Computed values

1. GaAlP₂ (No. 160): PBEsol cell volume (hexagonal axes) 246.5 Å³, number of formula units Z 3
2. ZrIrNiAl (No. 216): PBEsol cell volume (Z = 4) 238.6 Å³
3. RaSb₂O₆ (No. 162): PBEsol cell volume 147.0 Å³, number of atoms in the cell 9
4. In₃GaF₆ (No. 69): r2SCAN cell volume 710.4 Å³, number of atoms in the cell 40
5. CsKAgInCl6 (F-43m): PBEsol cell volume 1100 Å³, number of formula units Z 4
6. InGaO₃ (No. 148): r2SCAN cell volume (hexagonal axes, 30 atoms) 333.9 Å³
7. CuHg2AlTe4 (I-42m): LDA cell volume 470.2 Å³, number of formula units Z 2, volume per atom 29.39 Å³
8. PuNi3-type YIr₃: r2SCAN cell volume (hexagonal axes, Z = 9) 631.8 Å³
9. Al2Ge2O7 (C2/m): r2SCAN cell volume 234.9 Å³, number of formula units Z 2
10. hcp Lu: PBEsol cell volume 55.20 Å³, number of atoms in the cell 2
11. Na₂TiF₆ (No. 162): PET-MAD-S 1.6 (machine-learned potential) cell volume 114.1 Å³, number of atoms in the cell 9, volume per atom 12.68 Å³
12. TiVCSi (No. 164): AM05 cell volume 94.03 Å³, number of formula units Z 2
13. CsRbTe (F-43m): r2SCAN cell volume 676.0 Å³, number of atoms in the cell 12
14. Mo₂Pd₃ (No. 139): MEAM (force field) (remark: doubtful: it relaxed to a cell whose proportions differ from the given one's by over 8%) cell volume (Z = 2) 149.7 Å³
15. Li2CoRuSb2 (P-4m2): PBEsol cell volume 104.0 Å³, number of atoms in the cell 6, volume per atom 17.33 Å³
16. Ca2CoZnO2Se2 (P3m1): r2SCAN (remark: not the ground state) cell volume (Z = 1) 147.7 Å³, volume per atom 18.46 Å³
17. Ir₂CoAl₄ (No. 166): optPBE-vdW cell volume (hexagonal axes) 308.5 Å³, number of atoms in the cell 21
18. La2GaAl2Sn (Amm2): PBEsol cell volume (12 atoms) 297.8 Å³
19. LaRh₃Si₂ (No. 74): r2SCAN cell volume (24 atoms) 394.1 Å³, volume per atom 16.42 Å³
20. KNaAlGaTe₄ (No. 23): PET-OMAD-S+D3(BJ) (machine-learned potential) cell volume 433.4 Å³, number of formula units Z 2, volume per atom 27.09 Å³
21. In₂Ga₂NP₂As (No. 25): HSE06 cell volume (8 atoms) 165.9 Å³, volume per atom 20.74 Å³
22. Ge₃Si₅C₈ (No. 156): PBEsol cell volume 174.5 Å³, number of atoms in the cell 16, volume per atom 10.91 Å³
23. CsVTeO₆ (No. 143): r2SCAN+U cell volume (9 atoms) 154.0 Å³
24. PbHg₃S₂Te₂ (No. 38): PET-OMAD-S (machine-learned potential) cell volume (16 atoms) 480.4 Å³